[HSE06] tetragonal TaNiTi2 (P4/mmm): calculated energy band gap = 0.00 eV
[HSE06] trigonal Ti5NbAl2C4 (P3m1): calculated energy band gap = 0.00 eV
[r2SCAN] LiAuIn (P63/mmc): calculated energy band gap = 0.00 eV
[r2SCAN] tetragonal MoRu5Ga4 (P4/mmm): calculated energy band gap = 0.00 eV